According to vdW-DF-cx, SiSe [Cmc2₁, no. 36] has a unit cell volume of 1516 Å³ and a number of formula units Z of 32.
According to r2SCAN+D4, C₃N₂S₆ [P1, no. 1] has a unit cell volume of 205.3 Å³, a number of atoms in the cell of 11 and a volume per atom of 18.66 Å³.